DFT results

* Na2CdGe2Se6 (Cc): optB88-vdW formation energy from the elements -0.6 eV/atom
* CaSc<sub>3</sub>Pd<sub>4</sub> (#166): r²SCAN formation energy from the elements -0.8 eV/atom
* K2Ti3O6 (P21/m): r²SCAN formation energy from the elements -2.8 eV/atom
* HfZrPtTe<sub>6</sub> (#156): rVV10 formation energy from the elements -0.6 eV/atom
* KLiHgTe2 (I-4m2): GGA-PBEsol formation energy from the elements -0.7 eV/atom
* Y<sub>2</sub>ScGaC (#123): r²SCAN formation energy from the elements -0.7 eV/atom
* YbNiSn (#62): r²SCAN formation energy from the elements -0.6 eV/atom
* Sc<sub>2</sub>SSe<sub>2</sub> (#12): PET-MAD-S 1.6 (machine-learned potential) formation energy from the elements -2.1 eV/atom